First-principles data

| compound | symmetry | functional | magnetic moment per atom [μB/atom] |
|---|---|---|---|
| Ge$_{2}$Sn$_{3}$ | P$\bar{1}$ | r2SCAN meta-GGA | 0.0 |
| AcFeO$_{3}$ | Imma | r²SCAN+U | 0.0 |
| Ag$_{4}$MgO$_{8}$Pd$_{3}$ | C2/m | r2SCAN meta-GGA | 0.0 |
| BaSr$_{4}$Tl$_{5}$ | P4/mmm | r2SCAN meta-GGA | 0.0 |